Q: What does r²SCAN give for orthorhombic PbSc2S4 (Pnma)?
A: The lattice thermal conductivity along a at 300 K by the Boltzmann equation in r2SCAN is 0.65 W/(m K), the lattice thermal conductivity along b at 300 K by the Boltzmann equation in r2SCAN is 1.58 W/(m K), the lattice thermal conductivity along c at 300 K by the Boltzmann equation in r2SCAN is 0.63 W/(m K), the free path beyond which half of the heat is carried at 300 K by the Boltzmann equation in r2SCAN is 1.4 nm, the mean lattice thermal conductivity with one isotope of each element at 300 K by the Boltzmann equation in r2SCAN is 0.96 W/(m K) and the share of the heat-carrying phonons' scattering that is by four-phonon collisions at 300 K by the Boltzmann equation in r2SCAN is 22.5 %.

Q: What does r²SCAN give for La2YSn7 (Cmmm)?
A: The electrons per atom (filled shells, Sn 5s) is 1.5, the band centre from the Fermi level (filled shells, Sn 5s) is -7.07 eV, the electrons per atom (filled shells, Sn 5p) is 2.5 and the band centre from the Fermi level (filled shells, Sn 5p) is -2.52 eV.

Q: What does r²SCAN give for hexagonal La3RuPt2Sn3 (P-62m)?
A: The unscreened plasma energy of free electrons is 3.01 eV, the least unscreened plasma energy over polarisations is 2.93 eV, the lowest plasmon is 13.33 eV, the sunlight absorbed by an opaque piece is 51 %, the daylight through a 10 nm film is 27 % and the width of hyperbolic range is 0.00 eV.

Q: What does SOGGA11 give for rhombohedral Co3Ag3Cu (R3m)?
A: The density of states within about 0.4 eV of the Fermi level is 0.832 states/eV per atom, the spin polarisation near the Fermi level is -59.74 % and the largest spin moment on one atom is 1.664 μB.

Task: estimate the HSE result for orthorhombic SrGe2O5 (Cmce).
Answer: electronic permittivity 3.48, refractive index 1.87, birefringence 0.072, reflectance below the gap 0.091 and electronic polarisability 9.89 Å³ per formula unit

Task: estimate the r²SCAN result for HfZrO (P21/c).
Answer: plasma frequency 2.62 eV, rms Fermi velocity 3.85 ×10⁵ m/s, resistivity times mean free path 28.9 ×10⁻¹⁶ Ω m², lowest plasma frequency 2.14 eV, highest plasma frequency 3.27 eV and resistivity times mean free path along best axis 20.9 ×10⁻¹⁶ Ω m²

Q: What does r²SCAN give for Hg2ReO5 (P-1)?
A: The density is 7.20 g/cm³, the energy above competing phases is 18 meV/atom and the cohesive energy is 4.00 eV/atom.

Q: What does r²SCAN give for orthorhombic Ti3MoCo2Si2Ge (Ima2)?
A: The volume is 13.7 Å³ per atom.

Q: What does PBEsol+D3(BJ) give for trigonal magnesium metaphosphate (P-31m)?
A: The computed smallest direct gap is 6.702 eV.

Q: What does HSE give for As on N's site next to B on Ga's site in wurtzite GaN (P63mc)?
A: The transition level above valence band (+2/+1) is 0.48 eV, the transition level below conduction band (+2/+1) is 2.71 eV, the transition level above valence band (+1/0) is 0.63 eV and the transition level below conduction band (+1/0) is 2.57 eV.

Q: What does r2SCAN+rVV10 give for monoclinic Cs2ThPuS4 (P2/m)?
A: The field gradient Vzz (Th) is 15.7 ×10²¹ V/m², the field gradient's asymmetry (Th) is 0.61, the quadrupole coupling size (Th) is 1179 MHz and the highest NQR line (Th) is 332 MHz.

Task: estimate the r²SCAN result for rhombohedral Ag6TiF12 (R-3).
Answer: shear modulus 9.1 GPa, Young's modulus 26.1 GPa, Poisson ratio 0.43, density 5.44 g/cm³, hydrostatic bulk modulus 61.1 GPa and universal anisotropy index 0.49

Task: estimate the r2SCAN+rVV10 result for hexagonal WC(10-10) on an antifluorite Ir2P(100) substrate.
Answer: work of separation 6.56 J/m², shortest distance across 2.11 Å and contact potential 0.52 eV

Task: estimate the r²SCAN result for cubic ScCrZn4 (F-43m).
Answer: computed band gap 0.00 eV

Q: What does r²SCAN give for monoclinic Ag3PbBr2F6 (C2/m)?
A: The net spin moment (with spin-orbit coupling) is 0.78 μB per formula unit.

Task: estimate the r²SCAN result for tetragonal Na5CuO2Te (P4/mmm).
Answer: electron effective mass 1.00 electron masses

Q: What does HSE give for LiCmOSe (P4/nmm)?
A: The computed least direct gap is 3.38 eV and the computed band gap with spin-orbit coupling is 3.20 eV.

Task: estimate the r2SCAN+rVV10 result for orthorhombic La2YSe3 (Fddd).
Answer: mean Bader charge (La) 1.48 e, mean Bader charge (Y) 1.76 e and mean Bader charge (Se) -1.57 e

Q: What does HSE give for trigonal Cd2HgSSe2 (P3m1)?
A: The electron effective mass is 0.08 electron masses.

Task: estimate the SevenNet-0 (machine-learned potential) result for hexagonal Cu6GaGe (P-6m2).
Answer: bulk modulus 113 GPa

Q: What does r²SCAN give for orthorhombic VWIrPt (Pmmm)?
A: The colour CIELAB (L*) is 83, the colour CIELAB (a*) is -2, the colour CIELAB (b*) is 1 and the colour CIELAB (C*) is 2.

Task: estimate the r2SCAN+rVV10 shifted to the HSE06 gap result for triclinic C6H16Br4CuN2 (P-1).
Answer: refractive index at long wavelengths 1.74, electronic permittivity 3.03, refractive index at 589 nm 1.88, birefringence at long wavelengths 0.093, birefringence at 589 nm 0.226 and onset of direct absorption at 1 per μm 2.17 eV

Task: estimate the r²SCAN result for monoclinic MnRh2Cu6 (C2/m).
Answer: volume 12.3 Å³ per atom

Q: What does vdW-DF2 give for rhombohedral In6AlP2Sb5 (R3m) (remark: doubtful: it includes the strain energy of another functional's geometry)?
A: The formation energy is -0.09 eV per atom.

Task: estimate the r²SCAN result for orthorhombic Ca2RhCu (Amm2).
Answer: nearest neighbours (Rh–Cu) 2.44 Å, nearest neighbours (Ca–Cu) 2.96 Å and nearest neighbours (Ca–Rh) 2.96 Å

Q: What does r2SCAN+U give for monoclinic BiMnWO6 (Cc)?
A: The isochoric specific heat at 298 K is 0.319 J/(g K).

Q: What does r²SCAN give for orthorhombic CsCuZnS2 (Cmme)?
A: The r2SCAN gap without the coupling is 2.30 eV.

Q: What does PET-OMat-S (machine-learned potential) give for trigonal Ga3PAsSb (P3m1)?
A: The elastic constant C44 is 31.34 GPa, the Poisson's ratio (Hill average) is 0.246, the Vickers hardness (empirical estimate) is 5.085 GPa, the longitudinal speed of sound in a polycrystal is 4.531 km/s, the transverse speed of sound in a polycrystal is 2.630 km/s and the elastic Debye temperature is 297.8 K.

Q: What does r²SCAN give for the (111) face of cubic Ba2ZnTeO6 (Fm-3m)?
A: The surface semilocal electron affinity is 3.32 eV and the surface semilocal ionisation energy is 5.01 eV.

Q: What does r2SCAN+rVV10 give for AgNb2PS10 (C2/c)?
A: The hole density of states mass is 10 m_e, the effective density of valence states at 300 K is 8.3e+20 per cm³ and the distance to the next valence band is 0.00 eV.

Q: What does r²SCAN give for rhombohedral Mg3Pd3Al (R-3m)?
A: The bulk modulus is 97 GPa.

Task: estimate the r²SCAN result for florenskyite (TiFeP).
Answer: vibrational free energy (50 K) 49 meV/atom, vibrational free energy (100 K) 48 meV/atom, vibrational free energy (200 K) 38 meV/atom, vibrational free energy (298 K) 19 meV/atom, vibrational free energy (600 K) -79 meV/atom and vibrational free energy (1000 K) -266 meV/atom